First-principles data

Zn3CdSSeTe2 (Cm) | DFT (PBEsol) | computed smallest direct gap: 0.712 eV
Ag$_{2}$Ca$_{3}$In$_{4}$ (C2/m, No. 12) | DFT (r2SCAN) | permittivity at 633 nm (ε1): -12 | permittivity at 633 nm (ε2): 25
CaN$_{2}$Ti (Pmmn, No. 59) | DFT (r2SCAN) | rms displacement along one axis at 298 K (Ca): 0.091 Å | rms displacement along one axis at 298 K (Ti): 0.060 Å | rms displacement along one axis at 298 K (N): 0.088 Å
YPd3Zn2 (P63/mmc) | DFT (r2SCAN) | mean energy of a set of vacancies: 1.27 eV